First-principles data

Within DFT-r2SCAN, CsPtNpO₆ in Imma is found to have a theoretical fundamental gap including spin–orbit effects of 0.00 eV.
Within DFT-r2SCAN, Ba₄Bi₃MnO₁₂ in Im-3m is found to have a theoretical fundamental gap including spin–orbit effects of 0.00 eV.
Within DFT-HSE06, SrMgSn in P-62m is found to have a theoretical fundamental gap including spin–orbit effects of 0.00 eV.
SrRhIrGe₂ in P4/nmm was studied in DFT-r2SCAN, where its theoretical fundamental gap including spin–orbit effects equals 0.00 eV.
Within DFT-r2SCAN, SrCaPt in Pnma is found to have a theoretical fundamental gap including spin–orbit effects of 0.00 eV.
Within DFT-r2SCAN, La₄Sn₂O in P2₁/m is found to have a theoretical fundamental gap including spin–orbit effects of 0.00 eV.
CoPt₁₂Ga₃ in P4/mmm was studied in DFT-r2SCAN, where its theoretical fundamental gap including spin–orbit effects equals 0.00 eV.
Within DFT-HSE06, Y₆Ge₂SiTe₃ in C2/m is found to have a theoretical fundamental gap including spin–orbit effects of 0.00 eV.
C18H12AuS12 in P-1 was studied in r2SCAN+rVV10, where its theoretical fundamental gap including spin–orbit effects equals 0.00 eV.
Within DFT-HSE06, Ca₂Rh₃IrAs₄ in P-4m2 is found to have a theoretical fundamental gap including spin–orbit effects of 0.00 eV.